Calculated properties

Crystal; Symmetry; System; Method; Remark; Result
BaF4; P21/m; electrons; r2SCAN with spin–orbit coupling; -; "600 K Seebeck coefficient when doped to 1e+18 carriers per cubic centimeter -880 μV K⁻¹; 600 K Seebeck coefficient when doped to 1e+19 carriers per cubic centimeter -682 μV K⁻¹; 600 K Seebeck coefficient when doped to 1e+20 carriers per cubic centimeter -483 μV K⁻¹; 600 K Seebeck coefficient when doped to 1e+21 carriers per cubic centimeter -282 μV K⁻¹"
LaZnSbO; P4/nmm; mobile holes (h⁺); HSE06 with spin–orbit coupling; -; "600 K Seebeck coefficient when doped to 1e+18 carriers per cubic centimeter 210 μV K⁻¹; 600 K Seebeck coefficient when doped to 1e+19 carriers per cubic centimeter 324 μV K⁻¹; 600 K Seebeck coefficient when doped to 1e+20 carriers per cubic centimeter 170 μV K⁻¹; 600 K Seebeck coefficient when doped to 1e+21 carriers per cubic centimeter 68 μV K⁻¹"
PbZr3O7; P21/m; mobile holes (h⁺); HSE06 with spin–orbit coupling; -; "600 K Seebeck coefficient when doped to 1e+18 carriers per cubic centimeter 719 μV K⁻¹; 600 K Seebeck coefficient when doped to 1e+19 carriers per cubic centimeter 521 μV K⁻¹; 600 K Seebeck coefficient when doped to 1e+20 carriers per cubic centimeter 322 μV K⁻¹; 600 K Seebeck coefficient when doped to 1e+21 carriers per cubic centimeter 125 μV K⁻¹"
LiBa2Si3; Fddd; holes; HSE06 with spin–orbit coupling; -; "600 K Seebeck coefficient when doped to 1e+19 carriers per cubic centimeter 100 μV K⁻¹; 600 K Seebeck coefficient when doped to 1e+20 carriers per cubic centimeter 266 μV K⁻¹; 600 K Seebeck coefficient when doped to 1e+21 carriers per cubic centimeter 79 μV K⁻¹"
AsO2; Pnma; electrons in the conduction band; HSE06 with spin–orbit coupling; -; "600 K Seebeck coefficient when doped to 1e+18 carriers per cubic centimeter -668 μV K⁻¹; 600 K Seebeck coefficient when doped to 1e+19 carriers per cubic centimeter -470 μV K⁻¹; 600 K Seebeck coefficient when doped to 1e+20 carriers per cubic centimeter -275 μV K⁻¹; 600 K Seebeck coefficient when doped to 1e+21 carriers per cubic centimeter -105 μV K⁻¹"
BiSb3S6; P21/m; electrons in the conduction band; r2SCAN with spin–orbit coupling; The undoped crystal's own electrons and holes change the coefficient by 10 μV/K or more up to 10¹⁸ per cm³ at 900 K, and the second set's often at heavier doping and lower temperature too. Those values hang on the gap, and on giving electrons and holes the same relaxation time. r2SCAN usually makes a gap too narrow. HSE06 gives these bands a gap of 1.24 eV; "600 K Seebeck coefficient when doped to 1e+18 carriers per cubic centimeter -515 μV K⁻¹; 600 K Seebeck coefficient when doped to 1e+19 carriers per cubic centimeter -318 μV K⁻¹; 600 K Seebeck coefficient when doped to 1e+20 carriers per cubic centimeter -138 μV K⁻¹"
NaSr2IO6; P21/c; electrons in the conduction band; HSE06 with spin–orbit coupling; -; "600 K Seebeck coefficient when doped to 1e+18 carriers per cubic centimeter -515 μV K⁻¹; 600 K Seebeck coefficient when doped to 1e+19 carriers per cubic centimeter -319 μV K⁻¹; 600 K Seebeck coefficient when doped to 1e+20 carriers per cubic centimeter -141 μV K⁻¹; 600 K Seebeck coefficient when doped to 1e+21 carriers per cubic centimeter -37 μV K⁻¹"
Hf2ZrNi4Sb4; I-42m; electrons in the conduction band; HSE06 with spin–orbit coupling; -; "600 K Seebeck coefficient when doped to 1e+18 carriers per cubic centimeter -637 μV K⁻¹; 600 K Seebeck coefficient when doped to 1e+19 carriers per cubic centimeter -442 μV K⁻¹; 600 K Seebeck coefficient when doped to 1e+20 carriers per cubic centimeter -250 μV K⁻¹; 600 K Seebeck coefficient when doped to 1e+21 carriers per cubic centimeter -95 μV K⁻¹"
AgCuIn2Te4; I-4; electrons in the conduction band; r2SCAN with spin–orbit coupling; The undoped crystal's own electrons and holes change the coefficient by 10 μV/K or more up to 10¹⁸ per cm³ at 600 K and up to 10¹⁸ at 900 K, and the second set's often at heavier doping and lower temperature too. Those values hang on the gap, and on giving electrons and holes the same relaxation time. r2SCAN usually makes a gap too narrow. HSE06 gives these bands a gap of 0.75 eV; "600 K Seebeck coefficient when doped to 1e+18 carriers per cubic centimeter -210 μV K⁻¹; 600 K Seebeck coefficient when doped to 1e+19 carriers per cubic centimeter -103 μV K⁻¹; 600 K Seebeck coefficient when doped to 1e+20 carriers per cubic centimeter -88 μV K⁻¹"
defect chalcopyrite CdIn2Te4; -; electrons in the conduction band; r2SCAN with spin–orbit coupling; -; "600 K Seebeck coefficient when doped to 1e+18 carriers per cubic centimeter -351 μV K⁻¹; 600 K Seebeck coefficient when doped to 1e+19 carriers per cubic centimeter -183 μV K⁻¹; 600 K Seebeck coefficient when doped to 1e+20 carriers per cubic centimeter -124 μV K⁻¹"
Ba3MgPtO6; R-3c; mobile holes (h⁺); HSE06 with spin–orbit coupling; The holes are so heavy that they may hop rather than move in bands, which the calculation assumes; "600 K Seebeck coefficient when doped to 1e+18 carriers per cubic centimeter 772 μV K⁻¹; 600 K Seebeck coefficient when doped to 1e+19 carriers per cubic centimeter 573 μV K⁻¹; 600 K Seebeck coefficient when doped to 1e+20 carriers per cubic centimeter 375 μV K⁻¹; 600 K Seebeck coefficient when doped to 1e+21 carriers per cubic centimeter 172 μV K⁻¹"
CaSnV2O8; C2/m; electrons in the conduction band; HSE06 with spin–orbit coupling; -; "600 K Seebeck coefficient when doped to 1e+18 carriers per cubic centimeter -771 μV K⁻¹; 600 K Seebeck coefficient when doped to 1e+19 carriers per cubic centimeter -572 μV K⁻¹; 600 K Seebeck coefficient when doped to 1e+20 carriers per cubic centimeter -374 μV K⁻¹; 600 K Seebeck coefficient when doped to 1e+21 carriers per cubic centimeter -177 μV K⁻¹"
monoclinic SiAs; -; electrons in the conduction band; HSE06 with spin–orbit coupling; -; "600 K Seebeck coefficient when doped to 1e+18 carriers per cubic centimeter -630 μV K⁻¹; 600 K Seebeck coefficient when doped to 1e+19 carriers per cubic centimeter -433 μV K⁻¹; 600 K Seebeck coefficient when doped to 1e+20 carriers per cubic centimeter -251 μV K⁻¹; 600 K Seebeck coefficient when doped to 1e+21 carriers per cubic centimeter -109 μV K⁻¹"
MgBeSn2P4; I-4; mobile holes (h⁺); HSE06 with spin–orbit coupling; -; "600 K Seebeck coefficient when doped to 1e+18 carriers per cubic centimeter 623 μV K⁻¹; 600 K Seebeck coefficient when doped to 1e+19 carriers per cubic centimeter 426 μV K⁻¹; 600 K Seebeck coefficient when doped to 1e+20 carriers per cubic centimeter 240 μV K⁻¹; 600 K Seebeck coefficient when doped to 1e+21 carriers per cubic centimeter 94 μV K⁻¹"
BiInSe2; C2/m; electrons; HSE06 with spin–orbit coupling; -; "600 K Seebeck coefficient when doped to 1e+18 carriers per cubic centimeter 29 μV K⁻¹; 600 K Seebeck coefficient when doped to 1e+19 carriers per cubic centimeter 27 μV K⁻¹; 600 K Seebeck coefficient when doped to 1e+21 carriers per cubic centimeter -29 μV K⁻¹"
ordered In0.5Ga2.5As2; R3m; mobile holes (h⁺); r2SCAN with spin–orbit coupling; The undoped crystal's own electrons and holes change the coefficient by 10 μV/K or more up to 10²⁰ per cm³ at 300 K, up to 10²⁰ at 600 K and up to 10²⁰ at 900 K, and the second set's often at heavier doping and lower temperature too. Those values, of which some even have their sign reversed, hang on the overlap, and on giving electrons and holes the same relaxation time. r2SCAN can close a real gap. HSE06 gives these bands no gap; 600 K Seebeck coefficient when doped to 1e+20 carriers per cubic centimeter -6 μV K⁻¹